{"formula": "Ba3Cu2Zn2P4", "sg": "#164", "xc": "hybrid DFT (HSE06)", "computed minimum direct band gap [eV]": 0.76, "computed electronic band gap Eg with SOC included [eV]": 0.29, "computed lowest direct energy gap with spin–orbit effects [eV]": 0.75}